DFT results

formula & space group & case & method & remark & result \\
\hline
Ir$_{2}$Ga$_{3}$ & P$\bar{3}$m1 & - & BEEF-vdW & - & minimum optical phonon frequency ω$_{min}$ at the Γ point (imaginary modes negative) 85.69 cm-1 \\
elpasolite-type Cs$_{2}$KAgF$_{6}$ & - & - & HSEsol & doubtful: a missing or small moment may come from starting with too little spin, or none & minimum optical phonon frequency ω$_{min}$ at the Γ point (imaginary modes negative) -2189 cm-1 \\
ordered Sn$_{0.25}$Ge$_{0.5}$Si$_{0.25}$O$_{2}$ & P$\bar{4}$ & - & r²SCAN+D3(BJ)-ATM & - & minimum optical phonon frequency ω$_{min}$ at the Γ point (imaginary modes negative) 34.87 cm-1; orientationally averaged electronic relative permittivity ε$_{r}$,∞ 2.599; long-wavelength index of refraction (isotropic average) 1.612; extraordinary minus ordinary refractive index 0.037 \\
LaSc$_{2}$ZnN & P4/mmm & - & r2SCAN meta-GGA & - & minimum optical phonon frequency ω$_{min}$ at the Γ point (imaginary modes negative) 32.55 cm-1 \\
SrGa$_{2}$Se$_{2}$Te$_{2}$ & Cccm & - & r2SCAN meta-GGA & - & minimum optical phonon frequency ω$_{min}$ at the Γ point (imaginary modes negative) 35.21 cm-1; κ$_{l}$,avg (300 K) 1.338 W m⁻¹ K⁻¹; directionally averaged lattice thermal conductivity at room temperature without isotope scattering 1.356 W m⁻¹ K⁻¹ \\
GeSn$_{2}$Te$_{3}$ & P$\bar{3}$m1 & - & PET-OMat-S (machine-learned potential) & - & minimum optical phonon frequency ω$_{min}$ at the Γ point (imaginary modes negative) -56.68 cm-1 \\
CaAg$_{4}$Sb$_{2}$ & R$\bar{3}$m & - & DFT (PBEsol) & - & minimum optical phonon frequency ω$_{min}$ at the Γ point (imaginary modes negative) 49.37 cm-1 \\
NaAgAl$_{2}$S$_{4}$ & I$\bar{4}$ & +2% biaxial strain parallel to (001) & HSE06 hybrid DFT & - & minimum optical phonon frequency ω$_{min}$ at the Γ point (imaginary modes negative) 60.73 cm-1 \\
fluorite calcium fluoride & - & - & AM05 & - & minimum optical phonon frequency ω$_{min}$ at the Γ point (imaginary modes negative) 252.0 cm-1 \\
Heusler MnNi$_{2}$Al & - & - & DFT (PBEsol) & - & minimum optical phonon frequency ω$_{min}$ at the Γ point (imaginary modes negative) 171.8 cm-1 \\
Y$_{3}$Co$_{2}$Zn & P4/mmm & - & r2SCAN meta-GGA & - & minimum optical phonon frequency ω$_{min}$ at the Γ point (imaginary modes negative) 74.93 cm-1 \\
Cs$_{2}$Al$_{2}$P$_{2}$S & C2/m & +2% biaxial strain parallel to (001) & HSE06 hybrid DFT & - & minimum optical phonon frequency ω$_{min}$ at the Γ point (imaginary modes negative) 49.44 cm-1 \\
Ge2Si3C3 & P3m1 & - & DFT (PBEsol) & - & minimum optical phonon frequency ω$_{min}$ at the Γ point (imaginary modes negative) 46.87 cm-1 \\
GaAlWO6 & P-31c & - & r²SCAN+D3(BJ) & - & minimum optical phonon frequency ω$_{min}$ at the Γ point (imaginary modes negative) 116.8 cm-1; orientationally averaged electronic relative permittivity ε$_{r}$,∞ 4.809; long-wavelength index of refraction (isotropic average) 2.193; extraordinary minus ordinary refractive index -0.137 \\
BaBi2O4 & C2/m & - & HSE06+D3(BJ) & - & minimum optical phonon frequency ω$_{min}$ at the Γ point (imaginary modes negative) 42.54 cm-1 \\
Sc$_{2}$RhPd & Fm$\bar{3}$m & - & DFT (PBEsol) & - & minimum optical phonon frequency ω$_{min}$ at the Γ point (imaginary modes negative) 110.9 cm-1; electron-phonon interaction constant lambda 0.215; electronic MFP λ$_{e}$ (T = 300 K) 13.76 nm \\
La$_{2}$Pd$_{2}$O$_{3}$N & Fmmm & - & DFT (PBEsol) & - & minimum optical phonon frequency ω$_{min}$ at the Γ point (imaginary modes negative) -318.0 cm-1 \\
BaSnSeO$_{6}$ & P312 & - & SevenNet-0+D3(BJ) (machine-learned potential) & - & minimum optical phonon frequency ω$_{min}$ at the Γ point (imaginary modes negative) 88.50 cm-1 \\
MgHf$_{3}$O$_{4}$ & Pm$\bar{3}$m & in the unit cell of MgHf$_{3}$N$_{4}$ & HISS & - & minimum optical phonon frequency ω$_{min}$ at the Γ point (imaginary modes negative) -459.6 cm-1 \\
MnVCo$_{6}$Ga$_{4}$ & C2/m & - & SevenNet-0 (machine-learned potential) & - & minimum optical phonon frequency ω$_{min}$ at the Γ point (imaginary modes negative) 62.03 cm-1 \\
La$_{2}$Au & R$\bar{3}$m & - & DFT (PBEsol) & - & minimum optical phonon frequency ω$_{min}$ at the Γ point (imaginary modes negative) 68.12 cm-1 \\
ordered In$_{0.2}$Ga$_{0.8}$P$_{0.6}$As$_{0.4}$ & R3m & at p = 1.5 GPa & SevenNet-0 (machine-learned potential) & - & minimum optical phonon frequency ω$_{min}$ at the Γ point (imaginary modes negative) 39.50 cm-1 \\
SrCu$_{2}$O$_{3}$ & Cmmm & - & BLYP & - & minimum optical phonon frequency ω$_{min}$ at the Γ point (imaginary modes negative) 40.86 cm-1 \\
BaPdCdGa & R3m & ε_[0001] = -1%, uniaxial & HSE06 hybrid DFT & - & minimum optical phonon frequency ω$_{min}$ at the Γ point (imaginary modes negative) 61.79 cm-1 \\
SrCd$_{2}$Bi$_{2}$ & C2/m & in the unit cell of SrZn$_{2}$Bi$_{2}$ & r2SCAN meta-GGA & - & minimum optical phonon frequency ω$_{min}$ at the Γ point (imaginary modes negative) 41.08 cm-1 \\
SrOBr & C2/m & - & DFT-LDA & doubtful: it relaxed to a cell whose proportions differ from the given one's by over 8% & minimum optical phonon frequency ω$_{min}$ at the Γ point (imaginary modes negative) 62.73 cm-1 \\
TiMnRhSi & F-43m & - & optB88-vdW & - & minimum optical phonon frequency ω$_{min}$ at the Γ point (imaginary modes negative) 253.3 cm-1 \\
RaMg2S3 & Immm & - & DFT (PBEsol) & - & minimum optical phonon frequency ω$_{min}$ at the Γ point (imaginary modes negative) 71.38 cm-1 \\
ordered Mg$_{0.5}$Zn$_{0.5}$Te & I$\bar{4}$2d & ε$_{biax}$ = +1% in the (110) plane, all other strains zero & HSEsol+SOC & - & minimum optical phonon frequency ω$_{min}$ at the Γ point (imaginary modes negative) 57.42 cm-1 \\
FeBi$_{2}$ & I4/mcm & - & PET-OMat-S (machine-learned potential) & - & minimum optical phonon frequency ω$_{min}$ at the Γ point (imaginary modes negative) -69.54 cm-1 \\
silver antimonate & C2/m & - & PET-OMAD-S (machine-learned potential) & - & minimum optical phonon frequency ω$_{min}$ at the Γ point (imaginary modes negative) 58.89 cm-1 \\
C4F12P2 & P-1 & at 1.5 GPa & HSE06+D3(BJ) & - & minimum optical phonon frequency ω$_{min}$ at the Γ point (imaginary modes negative) 26.39 cm-1 \\